Calculated properties

Crystal; Symmetry; Case; Method; Result
monoclinic Ti2V4Al3C3; C2/c, no. 15; -; r2SCAN meta-GGA; E_f -0.67 eV atom⁻¹
rhombohedral Li2PtAl2; R-3m, no. 166; -; r2SCAN meta-GGA; "unscreened Drude plasma frequency ħω_p 6.86 eV; minimum unscreened plasma energy over polarizations 5.43 eV; energy of the lowest-lying plasmon 2.94 eV; transparency bandwidth above the plasmon resonance 0.00 eV; plasmonic figure of merit −ε′/ε″ at 633 nm 1.2; total solar absorptance of an opaque surface 34 %"
orthorhombic SrPdO3; Cmcm, no. 63; -; r2SCAN meta-GGA; "minimum Pd–O interatomic distance 2.02 Å; minimum Sr–O interatomic distance 2.44 Å"
orthorhombic Mn4ScN5; Immm, no. 71; (0 1 0) surface; r2SCAN meta-GGA; workfunction 3.37 eV
trigonal InSnSe; P-3m1, no. 164; at T = 300 K; r²SCAN+rVV10; "percentage ratio of third-order to harmonic forces under classical thermal sampling 20; four-phonon percentage of the total scattering rate of heat-carrying phonons 18; percent of lattice heat conduction due to interband phonon tunneling 1"
monoclinic NbPt3; P21/m, no. 11; -; r2SCAN meta-GGA; "avg. Bader vol. (Nb) 11.7 Å3; avg. Bader vol. (Pt) 17.0 Å3"
trigonal MgPtAsO6; P-31c, no. 163; -; r2SCAN meta-GGA; "modulus of rigidity (G) 78.0 GPa; Young modulus 199 GPa; Poisson's ratio 0.28; density 6.86 g cm⁻³; bulk modulus 134 GPa; universal elastic anisotropy index 0.59"
NASICON-type NaZr2(PO4)3; -; -; r2SCAN meta-GGA; "average self-force constant of Na 29 N/m; average self-force constant of Zr 404 N/m; average self-force constant of P 1019 N/m; average self-force constant of O 349 N/m"
Ti6Mn5Ir; Immm; -; r2SCAN meta-GGA; "density 7.60 g cm⁻³; energy above the convex hull of competing phases -5 meV per atom; E_coh 4.60 eV atom⁻¹; density of states at the Fermi energy 0.65 per eV per atom"
Ca2MgAl2Se6; P1; -; HSE06 hybrid DFT; "density 3.178 g cm⁻³; avg. NN distance r_NN 2.461 Å; lattice parameter a 7.439 Å; b-axis lattice constant 7.547 Å; c-axis length 7.712 Å; average bond length from Mg to its 4 closest atoms 2.548 Å"
tetragonal Cs2GeF2Cl4; I4/mmm, no. 139; (001) in-plane biaxial strain of +3%, no out-of-plane cell relaxation; HSE06+BSE; "binding energy of the first direct exciton 1.946 eV; optical gap (lowest bright exciton) 3.425 eV; index of refraction at 589 nm (excitons included) 1.708"
tetragonal W2B; I4/mcm, no. 140; -; DFT (PBEsol); "modulus of rigidity (G) 165 GPa; Young modulus 428 GPa"
La2Ni3AlSn4; P-4m2; -; r2SCAN meta-GGA; "La 5d PDOS at E_F (states/eV/La atom) 0.56; La 4f PDOS at E_F (states/eV/La atom) 0.088; Ni 3d PDOS at E_F (states/eV/Ni atom) 0.47; Al 3p PDOS at E_F (states/eV/Al atom) 0.13; Sn 5s PDOS at E_F (states/eV/Sn atom) 0.029; Sn 5p PDOS at E_F (states/eV/Sn atom) 0.26"
orthorhombic LiLa4NiO8; Cmmm, no. 65; -; r2SCAN meta-GGA; K_0 149 GPa
tetragonal WRh2Ni; I4/mmm, no. 139; -; r2SCAN meta-GGA; E_f -0.18 eV atom⁻¹
CdInF3; Pnma; -; HSE06 hybrid DFT; "calculated minimum direct energy gap 3.23 eV; calculated band-gap energy (incl. SOC) 3.22 eV"